Computed values

* BaMgCuSn2 in I-4m2, 119Sn Mössbauer spectrum: r2SCAN meta-GGA tin isomer shift referenced to SnO2 or CaSnO3 1.94 mm/s, quadrupole splitting ΔEQ of Sn 1.14 mm/s, electric field gradient Vzz at Sn -12.1 ×10²¹ V/m², (Vxx − Vyy)/Vzz at the Sn site 0.95
* La5InSn2 in I4/mcm, 119Sn Mössbauer spectrum: r2SCAN meta-GGA tin isomer shift referenced to SnO2 or CaSnO3 1.84 mm/s
* Y2RuSn in No. 123, Sn-119 Moessbauer spectrometry: r2SCAN meta-GGA tin isomer shift referenced to SnO2 or CaSnO3 2.12 mm/s, quadrupole splitting ΔEQ of Sn 1.37 mm/s, electric field gradient Vzz at Sn -16.5 ×10²¹ V/m², (Vxx − Vyy)/Vzz at the Sn site 0.00
* MgSnTeO6 in No. 163, Sn-119 Moessbauer spectrometry: r2SCAN meta-GGA tin isomer shift referenced to SnO2 or CaSnO3 0.14 mm/s, quadrupole splitting ΔEQ of Sn -0.63 mm/s, electric field gradient Vzz at Sn 7.65 ×10²¹ V/m², (Vxx − Vyy)/Vzz at the Sn site 0.00